Within DFT (PBE), CaYON (space group P21/c) is found to have a unit cell volume (Z = 4) of 234.2 Å³.

Al$_{2}$LaO$_{6}$Sc (space group #121) was studied in SevenNet-0+D3(BJ) (machine-learned potential), where its unit cell volume (20 atoms) equals 203.5 Å³ and its volume per atom equals 10.18 Å³.

CaF$_{6}$Ti (space group #225) was studied in SevenNet-l3i5 (machine-learned potential), where its unit cell volume (32 atoms) equals 578.5 Å³ and its volume per atom equals 18.08 Å³.

AlN$_{2}$Sc (space group #12) was studied in CHGNet 0.3.0 (machine-learned potential), where its unit cell volume equals 160.2 Å³ and its number of atoms in the cell equals 16.

Mg3HgTe4 (space group P-43m) was studied in r2SCAN+rVV10, where its unit cell volume (8 atoms) equals 269.4 Å³.

Within revPBE, WMoO6 (space group P4mm) is found to have a unit cell volume (8 atoms) of 118.5 Å³.

Within DFT (PBE), zincblende GeSi is found to have a unit cell volume of 175.3 Å³ and a number of formula units Z of 4.

Within PBE+D3(BJ), NbRe3S6Se2 (space group P3m1) is found to have a unit cell volume (Z = 1) of 213.5 Å³ and a volume per atom of 17.80 Å³.

Cl$_{8}$CsFe$_{2}$Y (space group #2) was studied in r2SCAN+U+rVV10, where its unit cell volume (12 atoms) equals 329.8 Å³.

Within HSE06+D3, Cl$_{6}$Cu$_{2}$Zr (space group #148) is found to have a unit cell volume (hexagonal axes) of 607.8 Å³ and a number of formula units Z of 3.

Within DFT (PBE), Br$_{2}$IPbRb (space group #123) is found to have a unit cell volume of 228.7 Å³ and a number of formula units Z of 1.

AsB$_{4}$N$_{2}$P (space group #6) was studied in r2SCAN meta-GGA, where its unit cell volume equals 72.70 Å³, its number of formula units Z equals 1 and its volume per atom equals 9.087 Å³.